Simulation summary

| Formula | Theory | Remark | φBn [eV] | φBp [eV] |
|---|---|---|---|---|
| γ′-Cu3Al(001) contact to tetragonal ZnGeP2(110) | r²SCAN+rVV10 with HSE06 band edges | this method failed a lab check: a barrier's change between two metals on one substrate | 1.07 | 0.80 |